Computed values

compound; symmetry; case; theory; result; experiment
K2BaTa2O7; I4/mmm; at 4 GPa; r2SCAN meta-GGA; softest optical mode frequency at q = 0 (negative if unstable) 72.50 cm^-1; -
Ir1 Li1 S2; P-3m1, #164; -; DFT (PBEsol); "softest optical mode frequency at q = 0 (negative if unstable) 174.2 cm^-1; average lattice thermal conductivity at room temperature 14.77 W m-1 K-1; phonon thermal conductivity perpendicular to the c-axis at room temperature 21.09 W m-1 K-1; c-axis lattice thermal conductivity at room temperature 2.131 W m-1 K-1; mean κ_lat of the monoisotopic crystal at room temperature 14.90 W m-1 K-1"; -
C1 Ga1 N1 Si1; P3m1, #156; -; DFT (PBEsol); "softest optical mode frequency at q = 0 (negative if unstable) 193.1 cm^-1; average high-frequency dielectric constant 6.317; directionally averaged linear coefficient of thermal expansion (CTE) at room temperature 3.117 ×10⁻⁶ K⁻¹; α⊥c(300 K) 3.142 ×10⁻⁶ K⁻¹; linear thermal expansion coefficient parallel to the c axis at room temperature 3.067 ×10⁻⁶ K⁻¹; Gruneisen gamma at room temperature 0.798"; -
Al2 Ca1 O6 Ti1; R3, #146; -; MACE-MPA-0 (machine-learned potential); softest optical mode frequency at q = 0 (negative if unstable) 151.0 cm^-1; -
Ca1 Cd2 Rb2 Te4; C2/m, #12; -; DFT (PBEsol); "softest optical mode frequency at q = 0 (negative if unstable) 39.73 cm^-1; average high-frequency dielectric constant 6.208; long-wavelength refractive index n∞ averaged over polarisation directions 2.492"; -
Cu1 H2 Zr2; I4/mmm, #139; on the lattice of Zr2PdH2; SevenNet-0 (machine-learned potential); softest optical mode frequency at q = 0 (negative if unstable) 86.89 cm^-1; -
elemental fluorine; Fmmm, #69; at 1 GPa; rVV10; softest optical mode frequency at q = 0 (negative if unstable) -54.74 cm^-1; -
nine-layer rhombohedral barium ruthenium trioxide; -; +1.6% uniaxial strain along [0001], other dimensions held; PET-MAD-S 1.6 (machine-learned potential); softest optical mode frequency at q = 0 (negative if unstable) 53.45 cm^-1; -
Mo2 P3; P-6m2, #187; +2.25% biaxial strain in the (0001) plane, other dimensions held; HISS; softest optical mode frequency at q = 0 (negative if unstable) 152.3 cm^-1; -
Al3 In1 N1 P3; P3m1, #156; -; MACE-MPA-0 (machine-learned potential); softest optical mode frequency at q = 0 (negative if unstable) 65.40 cm^-1; -
Cu2SnTe3; Imm2; -; DFT (PBEsol); "softest optical mode frequency at q = 0 (negative if unstable) 45.42 cm^-1; average lattice thermal conductivity at room temperature 7.883 W m-1 K-1; mean κ_lat of the monoisotopic crystal at room temperature 8.060 W m-1 K-1"; Cu2SnTe3 (phase not stated): thermal conductivity 14.4 W/(m K) (polycrystal, 298 K)
Hf1 Mg1 Zn6; P4/mmm, #123; -; PET-OMat-S (machine-learned potential); softest optical mode frequency at q = 0 (negative if unstable) 85.18 cm^-1; -